[r2SCAN meta-GGA] CaYAuSi3 (Fmmm): bulk modulus = 92 GPa
[HSE06 hybrid DFT] Cu2HgSiTe3Se (Cm), Hg vacancy: transition level above valence band (0/-1) = 0.02 eV, transition level below conduction band (0/-1) = 0.68 eV, transition level above valence band (-1/-2) = 0.08 eV, transition level below conduction band (-1/-2) = 0.62 eV
[r²SCAN+rVV10] Au (111) coating on Al-terminated Ti₂AlN (0001) (remark: this method failed its lab check): work of separation = 3.47 J/m², work of adhesion (at most twice the metal's surface energy) = 2.45 J/m², contact angle = 0 degrees
[r²SCAN+U] γ-Ni₂SiO₄, (100) face, a half-occupied layer of Ni₂O₄ termination above Si, Ni₂O₄, Si, Ni₂O₄, Si, Ni₂O₄ and Si: filled surface states above valence top = 0.60 eV, empty surface states below conduction bottom = 0.77 eV, tensile surface stress averaged over directions = -0.5 N/m
[r2SCAN meta-GGA] La₂YAu (Imm2, #44): plasma frequency = 2.88 eV, rms Fermi velocity = 2.96 ×10⁵ m/s, resistivity times mean free path = 19.1 ×10⁻¹⁶ Ω m², lowest plasma frequency = 2.63 eV, highest plasma frequency = 3.07 eV, resistivity times mean free path along best axis = 16.5 ×10⁻¹⁶ Ω m²
[r²SCAN+rVV10 with HSE06 band edges] BaF₂ (110)/MgB₇ (011) interface: valence offset (film less substrate) = -4.02 eV, conduction offset (film less substrate) = 2.66 eV
[PET-MAD-S 1.6 (machine-learned potential)] ordered InP₀.₂As₀.₄Sb₀.₄ (Imm2, #44): lowest optical phonon at the zone centre (negative if imaginary) = 39.71 cm⁻¹
[HSE06 hybrid DFT] BeO (P63mc), Cr migration by the interstitial mechanism, wurtzite, charge +3, unpaired electrons: 3: migration barrier (within the (0 0 1) plane) = 2.01 eV